DFT results

crystal; symmetry; case; method; remark; result
layered perovskite K2MgF4; -; p-type conduction; r²SCAN+SOC; The holes are so heavy that they may hop rather than move in bands, which the calculation assumes; "600 K Seebeck coefficient when doped to 1e+18 carriers per cubic centimeter 888 uV/K; 600 K Seebeck coefficient when doped to 1e+19 carriers per cubic centimeter 690 uV/K; 600 K Seebeck coefficient when doped to 1e+20 carriers per cubic centimeter 492 uV/K; 600 K Seebeck coefficient when doped to 1e+21 carriers per cubic centimeter 299 uV/K"
tetragonal Ba2Ca2P2S; I4/mmm, #139; p-type conduction; r²SCAN+SOC; The undoped crystal's own electrons and holes change the coefficient by 10 μV/K or more up to 10¹⁹ per cm³ at 900 K, and the second set's often at heavier doping and lower temperature too. Those values hang on the gap, and on giving electrons and holes the same relaxation time. r2SCAN usually makes a gap too narrow. HSE06 gives these bands a gap of 1.13 eV; "600 K Seebeck coefficient when doped to 1e+18 carriers per cubic centimeter 636 uV/K; 600 K Seebeck coefficient when doped to 1e+19 carriers per cubic centimeter 444 uV/K; 600 K Seebeck coefficient when doped to 1e+20 carriers per cubic centimeter 250 uV/K; 600 K Seebeck coefficient when doped to 1e+21 carriers per cubic centimeter 93 uV/K"
Ca2Ta2O7; Cmc21; electrons; HSE06+SOC; -; "600 K Seebeck coefficient when doped to 1e+18 carriers per cubic centimeter -566 uV/K; 600 K Seebeck coefficient when doped to 1e+19 carriers per cubic centimeter -369 uV/K; 600 K Seebeck coefficient when doped to 1e+20 carriers per cubic centimeter -178 uV/K; 600 K Seebeck coefficient when doped to 1e+21 carriers per cubic centimeter -45 uV/K"
tetragonal tantalum monophosphide; I41md, #109; p-type conduction; HSE06+SOC; -; "600 K Seebeck coefficient when doped to 1e+18 carriers per cubic centimeter -10 uV/K; 600 K Seebeck coefficient when doped to 1e+19 carriers per cubic centimeter -5 uV/K; 600 K Seebeck coefficient when doped to 1e+20 carriers per cubic centimeter 38 uV/K; 600 K Seebeck coefficient when doped to 1e+21 carriers per cubic centimeter 44 uV/K"
orthorhombic lithium orthothioborate; Pnma, #62; p-type conduction; HSE06+SOC; -; "600 K Seebeck coefficient when doped to 1e+18 carriers per cubic centimeter 738 uV/K; 600 K Seebeck coefficient when doped to 1e+19 carriers per cubic centimeter 540 uV/K; 600 K Seebeck coefficient when doped to 1e+20 carriers per cubic centimeter 344 uV/K; 600 K Seebeck coefficient when doped to 1e+21 carriers per cubic centimeter 158 uV/K"
monoclinic SrBiO3; C2/m, #12; n-type carriers; HSE06+SOC; -; "600 K Seebeck coefficient when doped to 1e+18 carriers per cubic centimeter -466 uV/K; 600 K Seebeck coefficient when doped to 1e+19 carriers per cubic centimeter -275 uV/K; 600 K Seebeck coefficient when doped to 1e+20 carriers per cubic centimeter -127 uV/K"
CaMg2F6; C2/m; electrons; r²SCAN+SOC; -; "600 K Seebeck coefficient when doped to 1e+18 carriers per cubic centimeter -515 uV/K; 600 K Seebeck coefficient when doped to 1e+19 carriers per cubic centimeter -319 uV/K; 600 K Seebeck coefficient when doped to 1e+20 carriers per cubic centimeter -140 uV/K"
orthorhombic AuTe2I; Pmma, #51; n-type carriers; r²SCAN+SOC; The undoped crystal's own electrons and holes change the coefficient by 10 μV/K or more up to 10²⁰ per cm³ at 300 K, up to 10²¹ at 600 K and up to 10²¹ at 900 K, and the second set's often at heavier doping and lower temperature too. Those values, of which some even have their sign reversed, hang on the overlap, and on giving electrons and holes the same relaxation time. r2SCAN can close a real gap. HSE06 gives these bands no gap; "600 K Seebeck coefficient when doped to 1e+19 carriers per cubic centimeter 5 uV/K; 600 K Seebeck coefficient when doped to 1e+20 carriers per cubic centimeter -4 uV/K; 600 K Seebeck coefficient when doped to 1e+21 carriers per cubic centimeter -47 uV/K"
monoclinic LaAs2P; Pm, #6; n-type carriers; HSE06+SOC; -; "600 K Seebeck coefficient when doped to 1e+18 carriers per cubic centimeter -1 uV/K; 600 K Seebeck coefficient when doped to 1e+19 carriers per cubic centimeter -51 uV/K; 600 K Seebeck coefficient when doped to 1e+20 carriers per cubic centimeter -80 uV/K"
orthorhombic BaCaZnTe3; Cmcm, #63; p-type conduction; r²SCAN+SOC; -; "600 K Seebeck coefficient when doped to 1e+18 carriers per cubic centimeter 556 uV/K; 600 K Seebeck coefficient when doped to 1e+19 carriers per cubic centimeter 361 uV/K; 600 K Seebeck coefficient when doped to 1e+20 carriers per cubic centimeter 190 uV/K; 600 K Seebeck coefficient when doped to 1e+21 carriers per cubic centimeter 62 uV/K"
monoclinic palladium(II) diphosphate; C2/c, #15; n-type carriers; HSE06+SOC; -; "600 K Seebeck coefficient when doped to 1e+18 carriers per cubic centimeter -717 uV/K; 600 K Seebeck coefficient when doped to 1e+19 carriers per cubic centimeter -519 uV/K; 600 K Seebeck coefficient when doped to 1e+20 carriers per cubic centimeter -324 uV/K; 600 K Seebeck coefficient when doped to 1e+21 carriers per cubic centimeter -147 uV/K"
Sr3Al3TaSi2O14; P321; holes; r²SCAN+SOC; -; "600 K Seebeck coefficient when doped to 1e+18 carriers per cubic centimeter 784 uV/K; 600 K Seebeck coefficient when doped to 1e+19 carriers per cubic centimeter 586 uV/K; 600 K Seebeck coefficient when doped to 1e+20 carriers per cubic centimeter 387 uV/K; 600 K Seebeck coefficient when doped to 1e+21 carriers per cubic centimeter 186 uV/K"
orthorhombic Ag2SiTe2Se; Cmc21, #36; p-type conduction; r²SCAN+SOC; The undoped crystal's own electrons and holes change the coefficient by 10 μV/K or more up to 10¹⁸ per cm³ at 600 K and up to 10¹⁹ at 900 K, and the second set's often at heavier doping and lower temperature too. Those values hang on the gap, and on giving electrons and holes the same relaxation time. r2SCAN usually makes a gap too narrow. HSE06 gives these bands a gap of 1.03 eV; "600 K Seebeck coefficient when doped to 1e+18 carriers per cubic centimeter 576 uV/K; 600 K Seebeck coefficient when doped to 1e+19 carriers per cubic centimeter 398 uV/K; 600 K Seebeck coefficient when doped to 1e+20 carriers per cubic centimeter 211 uV/K; 600 K Seebeck coefficient when doped to 1e+21 carriers per cubic centimeter 86 uV/K"
Ag3WO3F3; R3; holes; r²SCAN+SOC; -; "600 K Seebeck coefficient when doped to 1e+18 carriers per cubic centimeter 785 uV/K; 600 K Seebeck coefficient when doped to 1e+19 carriers per cubic centimeter 586 uV/K; 600 K Seebeck coefficient when doped to 1e+20 carriers per cubic centimeter 388 uV/K; 600 K Seebeck coefficient when doped to 1e+21 carriers per cubic centimeter 191 uV/K"
olivine dimagnesium silicate; -; n-type carriers; HSE06+SOC; -; "600 K Seebeck coefficient when doped to 1e+18 carriers per cubic centimeter -472 uV/K; 600 K Seebeck coefficient when doped to 1e+19 carriers per cubic centimeter -277 uV/K; 600 K Seebeck coefficient when doped to 1e+20 carriers per cubic centimeter -110 uV/K"
orthorhombic lithium magnesium nitride; Pnma, #62; n-type carriers; r²SCAN+SOC; -; "600 K Seebeck coefficient when doped to 1e+18 carriers per cubic centimeter -574 uV/K; 600 K Seebeck coefficient when doped to 1e+19 carriers per cubic centimeter -377 uV/K; 600 K Seebeck coefficient when doped to 1e+20 carriers per cubic centimeter -191 uV/K; 600 K Seebeck coefficient when doped to 1e+21 carriers per cubic centimeter -59 uV/K"